| formula | symmetry | theory | result |
|---|---|---|---|
| Ba3Lu4O9 | R32 | MACE-MPA-0+D3(BJ) (machine-learned potential) | cell volume V (hexagonal axes) 771.6 Å³; number of formula units Z 3 |
| Cs2KAlF6 | P1 | r2SCAN meta-GGA | cell volume V (Z = 2) 363.6 Å³; volume per atom 18.18 Å³ |